Calculated properties

DFT (r2SCAN) predicts that KHgPdF6 (C2, monoclinic) has a NV (300 K) of 1.9e+21 cm⁻³, an energy offset ΔE to the next same-spin valence band of 1.06 eV and an absolute VBM↑–VBM↓ separation of 0.93 eV. r²SCAN+SOC gives Au2HfTe3 (C2/m, monoclinic) (remark: The undoped crystal's own electrons and holes change the coefficient by 10 μV/K or more up to 10¹⁹ per cm³ at 600 K and up to 10²⁰ at 900 K, and the second set's often at heavier doping and lower temperature too. Those values, of which some even have their sign reversed, hang on the gap, and on giving electrons and holes the same relaxation time. r2SCAN usually makes a gap too narrow. HSE06 gives these bands a gap of 0.71 eV) a Seebeck coefficient α at 300 K without doping of -60 uV/K, a Seebeck coefficient α at 600 K without doping of -72 uV/K and a Seebeck coefficient α at 900 K without doping of -63 uV/K. DFT-PBEsol predicts that ThSiS4 (I41/a) has an E_form of -1.3 eV per atom. HSE06+SOC predicts that monoclinic Cu2GeS3 has an intrinsic electrical conductivity divided by the relaxation time at 600 K of 4.1e-05 ×10¹⁸ per Ω m s and an intrinsic electrical conductivity divided by the relaxation time at 900 K of 0.0038 ×10¹⁸ per Ω m s. r²SCAN+rVV10 predicts that P-3m1 SiTe2(0001) on P63/mmc AgAlO2(11-20) has a shortest interatomic distance across the interface of 2.93 Å and a dipole potential step across the interface of -0.189 eV. DFT (r2SCAN) gives Sc2Pt4AlSi (Amm2, orthorhombic) a V/N of 16 Å³/atom. r²SCAN+rVV10 gives FrLuMnSe3 (Cmcm, orthorhombic) a calculated energy band gap of 2.2 eV. HSE06+SOC gives Cd0.5Mg0.5Te/MgTe on CdTe(001) a band offset CBM(MgTe) − CBM(Cd0.5Mg0.5Te) of 0.540 eV, a band offset VBM(Cd0.5Mg0.5Te) − VBM(MgTe) of 0.345 eV, a calculated Eg(Cd0.5Mg0.5Te) of 2.049 eV and a calculated Eg(MgTe) of 2.935 eV. DFT (r2SCAN) predicts that LaZr2Zn9 (R-3m, rhombohedral) has a stiffness matrix element C11 of 166 GPa, a stiffness matrix element C12 of 60.8 GPa, a stiffness matrix element C13 of 65.0 GPa, a stiffness matrix element C33 of 159 GPa, a stiffness matrix element C44 of 64.0 GPa and a stiffness matrix element C14 of -1.8 GPa. DFT (r2SCAN) gives LiCu3Re6Te3Se6S2 (R-3c, rhombohedral) a V/N of 23 Å³/atom. derived from the RPA on formation and cohesion (on r²SCAN's orbitals) predicts that C15 HfZn2 has an energy of formation of the compound per atom of zinc at the RPA level of -0.26 eV. r²SCAN+U predicts that Ca3CoRhO6 (P-1, triclinic) has a stiffness matrix element C24 of -3.2 GPa, a stiffness matrix element C25 of -2.6 GPa, a stiffness matrix element C26 of 1.1 GPa, a stiffness matrix element C34 of -2.0 GPa, a stiffness matrix element C35 of 3.8 GPa and a stiffness matrix element C36 of -2.5 GPa.